DFT results

We ran r2SCAN's bands fitted to HSE06's (with spin-orbit coupling) on 1T-stannic selenide (temperature: 300, bands: hse06, doping: 19) and found that its HSE06+SOC band gap of the bands used (negative for band overlap) is 1.07 eV.